Calculated properties

| Formula | Symmetry | System | Theory | Remark | Result |
|---|---|---|---|---|---|
| Y3Pd3Ga8 | #71 | - | DFT (r2SCAN) | - | Fermi-level DOS projected onto Y 4d orbitals (per eV per Y atom) 0.69; Fermi-level DOS projected onto Pd 4d orbitals (per eV per Pd atom) 0.21; Fermi-level DOS projected onto Ga 4s orbitals (per eV per Ga atom) 0.039; Fermi-level DOS projected onto Ga 4p orbitals (per eV per Ga atom) 0.22 |
| Sn4Se3S | #6 | - | r2SCAN+rVV10 | - | 44 component of the elastic stiffness tensor in Voigt notation 20.7 GPa; 55 component of the elastic stiffness tensor in Voigt notation 22.0 GPa; 66 component of the elastic stiffness tensor in Voigt notation 35.9 GPa; 15 component of the elastic stiffness tensor in Voigt notation 0.8 GPa; 25 component of the elastic stiffness tensor in Voigt notation 0.4 GPa; 35 component of the elastic stiffness tensor in Voigt notation 0.5 GPa |
| Rb3TlMn2Br9 | P-3m1 | - | r2SCAN+U+rVV10 | - | formation energy -1.43 eV atom⁻¹ |
| CsEuW2O8 | #15 | - | DFT (r2SCAN) | - | electron effective mass 33.00 m0 |
| ZnY2ScC | P4/mmm | - | hybrid DFT (HSE06) | - | computed band gap 0.00 eV |
| La3RuC3 | #63 | - | DFT (r2SCAN) | - | Ru-site Vzz 8.93 ×10²¹ V/m²; ruthenium electric field gradient (EFG) asymmetry parameter 0.78; magnitude of e²qQ/h at the Ru site 99.4 MHz; position of the highest-frequency peak in the ruthenium NQR spectrum 27.2 MHz |
| Ba2RhPt3Sb4 | #115 | - | DFT (r2SCAN) | - | intensity reflection coefficient at 450 nm 37 %; intensity reflection coefficient at 550 nm 45 %; intensity reflection coefficient at 633 nm 46 %; intensity reflection coefficient at 650 nm 48 % |
| amorphous La51Al34Zr15 oxynitride with 16% N | - | - | r2SCAN+rVV10 | a learned potential made the glass | harmonic phonon specific heat at 100 K 0.180 J/(g K); harmonic phonon specific heat at 150 K 0.263 J/(g K); harmonic phonon specific heat at 200 K 0.325 J/(g K); harmonic phonon specific heat at 250 K 0.371 J/(g K); harmonic phonon specific heat at 300 K 0.404 J/(g K); harmonic phonon specific heat at 400 K 0.448 J/(g K) |
| monoclinic ZrO2 | P21/c | interstitial Ti, in the growth that favours it most | r2SCAN with HSE06 band edges | - | charge-state +4 formation energy (EF at the VB maximum) -10.80 eV; charge-state +3 formation energy (EF at the VB maximum) -8.30 eV; charge-state +2 formation energy (EF at the VB maximum) -5.20 eV; charge-state 0 formation energy (EF at the VB maximum) 3.19 eV; charge-state -1 formation energy (EF at the VB maximum) 7.81 eV; charge-state -2 formation energy (EF at the VB maximum) 12.78 eV |
| glassy 25In2O3–28.7SnO2–28.7ZnO–17.5WO3 (mol%) | - | - | r2SCAN+rVV10 | a learned potential made the glass | mean Born effective charge of indium 3.38 e; mean Born effective charge of oxygen -2.08 e; mean Born effective charge of tin 4.03 e; mean Born effective charge of tungsten 5.52 e; mean Born effective charge of zinc 2.19 e |
| V2MoO8 | #12 | - | DFT (r2SCAN) | - | energy above hull (E_hull) 74 meV atom⁻¹; E_coh 5.68 eV atom⁻¹; volumetric mass density 3.94 g/cm^3 |
| ScRu2Sb2 | I4/mmm | - | PET-MAD-S 1.6 (machine-learned potential) | without LO-TO splitting | maximum zone-center phonon frequency (no LO-TO splitting) 270 1/cm |
| CsH2PO2 | #62 | - | DFT (r2SCAN) | - | 44 component of the elastic stiffness tensor in Voigt notation 3.5 GPa; 55 component of the elastic stiffness tensor in Voigt notation 2.6 GPa; 66 component of the elastic stiffness tensor in Voigt notation 1.5 GPa |
| CoPt2Ni9 | #164 | under biaxial strain of +1% in the (0001) plane | DFT (r2SCAN) | - | density of states N(E) averaged over approximately EF ± 0.4 eV 0.909 states/eV per atom; spin polarisation of the electronic states near the Fermi level -66.04 %; max. atomic spin moment ms 2.018 μB; elastic strain energy 3.113 meV atom⁻¹; mean in-plane stress (negative in compression) 4.228 GPa |
| Ca2Ni | Pnma | - | r2SCAN+rVV10 | - | modulus of rigidity 14.2 GPa; Young's modulus (Y) 36.1 GPa; Poisson's ratio ν 0.27; volumetric mass density 2.69 g/cm^3; bulk modulus 25.7 GPa; universal anisotropy factor AU 1.0 |
| Cu2CdSiSe4 | #31 | Mg interstitial defect (Mg_{i}) | r2SCAN, against HSE06's band edges | - | donor energy level below the bottom of the conduction band 0.01 eV; depth ΔE of the deepest defect level from the closer of Ec and Ev 0.16 eV |
| CsEr3Se5 | #62 | - | r2SCAN+rVV10 | - | number of electrons in occupied 5p states per Cs atom 6.0; DOS-weighted average of E − E_VBM over occupied Cs 5p states -8.05 eV; number of electrons in occupied 5d states per Er atom 1.8; number of electrons in occupied 4p states per Se atom 4.7; DOS-weighted average of E − E_VBM over occupied Se 4p states -1.78 eV |
| Ag3Zn2 | #71 | - | DFT (r2SCAN) | - | ε2 at 0.5 eV excluding the intraband (Drude) term 45; ε2 at 0.75 eV excluding the intraband (Drude) term 31; ε2 at 1 eV excluding the intraband (Drude) term 14; ε2 at 1.25 eV excluding the intraband (Drude) term 6.5; ε2 at 1.5 eV excluding the intraband (Drude) term 4.6; ε2 at 2 eV excluding the intraband (Drude) term 5.7 |
| NbZn3 contact to c-BN(001) | - | - | r2SCAN with HSE06 band edges | this method failed its lab check | Ec − EF at the interface 3.21 eV; EF − Ev at the interface 2.57 eV |
| Fe5Al4Si | #123 | - | rMS-RPBEl | - | density of states N(E) averaged over approximately EF ± 0.4 eV 0.780 states/eV per atom; spin polarisation of the electronic states near the Fermi level -49.78 %; max. atomic spin moment ms 0.887 μB |
| CuZnAuF6 | #15 | - | DFT (r2SCAN) | - | 46 component of the elastic stiffness tensor in Voigt notation 6.5 GPa |
| Ni3Pt3Al2 | #47 | - | DFT (r2SCAN) | - | lightness in the CIE L*a*b* color space 84; a* -2; b* value 3; metric chroma C*ab 3 |
| TaIrSi | #62 | neutral Ta-site vacancy (VTa), 24-site supercell, all Δμ = 0 relative to the elemental phases | DFT (r2SCAN) | - | energy of formation 2.98 eV |
| BaZnGe | P63/mmc | holes | r2SCAN with spin–orbit coupling | The undoped crystal's own electrons and holes change the coefficient by 10 μV/K or more up to 10²¹ per cm³ at 300 K, up to 10²¹ at 600 K and up to 10²¹ at 900 K, and the second set's often at heavier doping and lower temperature too. Those values, of which some even have their sign reversed, hang on the overlap, and on giving electrons and holes the same relaxation time. r2SCAN can close a real gap. HSE06 gives these bands no gap | (PF/τ)_max (600 K) 1.7 ×10¹⁰ W/(m K² s); (PF/τ)_max (900 K) 5.7 ×10¹⁰ W/(m K² s) |
| cubic perovskite CsCdBr3 | #221 | - | r2SCAN and r2SCAN+rVV10 | - | static dielectric constant 11.7 |
| Sn2SbSe6 | #12 | - | r2SCAN+rVV10 | - | average partial charge on tin by Bader partitioning 1.35 e; average partial charge on antimony by Bader partitioning 1.12 e; average partial charge on selenium by Bader partitioning -0.64 e |
| R-3m PtCoO2(0001) on P63/mmc WSe2(0001) | - | - | r2SCAN+rVV10 with HSE06 band edges | this method failed a lab check: a barrier's change between two metals on one substrate | Ec − EF at the interface 0.472 eV; EF − Ev at the interface 0.944 eV |
| V4N | #65 | - | DFT (r2SCAN) | - | formation energy -0.64 eV atom⁻¹ |
| Ba6PdAu | P-31c | - | DFT (r2SCAN) | - | atomic volume 52.4 Å3/atom |
| I-42d MgSiAs2(100) on P63mc AlN(10-10) | - | - | r2SCAN+rVV10 with HSE06 band edges | - | valence-band edge of MgSiAs2 above that of AlN 2.67 eV; conduction-band edge of MgSiAs2 above that of AlN -1.22 eV |
| Mg2InNbN4 | #121 | - | r2SCAN+rVV10 | - | formation energy -0.93 eV atom⁻¹ |
| Ti5PdZn4 | #47 | - | DFT (r2SCAN) | - | Pd-site Vzz 1.65 ×10²¹ V/m²; palladium electric field gradient (EFG) asymmetry parameter 0.33; magnitude of e²qQ/h at the Pd site 26.3 MHz; position of the highest-frequency peak in the palladium NQR spectrum 7.73 MHz |